Simulation summary

crystal	method	remark	mass density ρm [g/cm³]	modulus of elasticity in tension [GPa]	average coordination number	average bond length [Å]	ΔE_form [eV/atom]
amorphous Ge41Sb27S32	r2SCAN+rVV10	a learned potential made the glass	4.671	38.604	3.173	2.531	-0.033